Computed values

r2SCAN gives Sb in the Ta matrix (T = 750 K) a free energy of segregation to grain boundaries of -0.707 eV, a segregation energy at the deepest site of -0.559 eV and a volume added per dissolved atom of 2.535 Å³.